| Formula | Symmetry | Method | Result |
|---|---|---|---|
| LaIrGa2 | Cmcm | PBEsol | cell volume V (16 atoms) 326.0 Å³ |
| Sn3Te4 | R-3m | r²SCAN+rVV10 | cell volume V (hexagonal axes, 21 atoms) 670.5 Å³ |